MgIn3 (space group I4/mmm) (on the lattice of TiIn3) was studied in HISS (remark: without LO-TO splitting), where its ω_max(Γ) equals 242 cm^-1.
YIr3Si7 (space group R-3c) was studied in DFT-r2SCAN, where its ε_1 at 633 nm equals 18 and its imaginary permittivity ε″ at 633 nm equals 17.
A neutral Mg interstitial in Mg2OS (space group Pmmn) (32-atom cell, from the pure elements) was studied in AM05 (remark: doubtful: it includes the strain energy of another functional's geometry), where its defect formation enthalpy ΔH_f equals 5.65 eV.
In2HgSe4 (space group I-4) was studied in r2SCAN+rVV10, where its modulus of rigidity equals 15.9 GPa, its elastic modulus equals 41.2 GPa, its Poisson's ratio equals 0.30, its D_calc equals 6.20 g cm⁻³, its bulk modulus (K) equals 33.8 GPa and its universal anisotropy factor A_U equals 1.3. Experimentally, it has a density of 6.3 g/cm³ (defect chalcopyrite).